First-principles data

[r2SCAN] Hf2RuPt (space group Cmcm): volume-normalized absorption cross section of a small nanosphere in water (400–700 nm) = 12 μm²/μm³, volume-normalized absorption cross section of a small nanosphere in water (700–1350 nm) = 4.2 μm²/μm³
[r2SCAN] ordered In0.25Al0.75P (space group P-43m): elastic constant C11 = 126 GPa, elastic constant C12 = 63.9 GPa, elastic constant C44 = 60.0 GPa
[r2SCAN shifted to the HSE06 gap] ScInS2 (space group R3m): real part of the refractive index at 589 nm with the electric field perpendicular to c = 3.73, index of refraction for c-polarized light (589 nm) = 3.80
[PBEsol] SrPtGa (space group P63/mmc) (remark: without LO-TO splitting): highest-frequency Γ mode without LO–TO splitting = 206 cm^-1